{"formula": "tetragonal LaCu2In2", "sg": "P4/nmm", "case": "(112) surface plane", "xc": "r²SCAN+rVV10", "surface energy γ [J m⁻²]": 1.21}
{"formula": "triclinic C18H10CuN4O4", "sg": "P-1", "case": "(01-1) surface plane, outermost layer H (out of CuCONH), subsurface CH, CH (out of C2H), C (out of C2H), N, C, CuCON (out of CuCONH) and C", "xc": "r²SCAN+rVV10", "surface energy γ [J m⁻²]": 0.25}
{"formula": "cubic Bi12RuO20", "sg": "I23", "case": "(211) surface plane", "xc": "r2SCAN", "remark": "may be polar", "surface energy γ [J m⁻²]": 0.52}
{"formula": "monoclinic KSn(C2O4)F", "sg": "P21/c", "case": "(111) surface plane, outermost layer Sn, subsurface a half-occupied layer of O, O, F and K", "xc": "r²SCAN+rVV10", "surface energy γ [J m⁻²]": 0.27}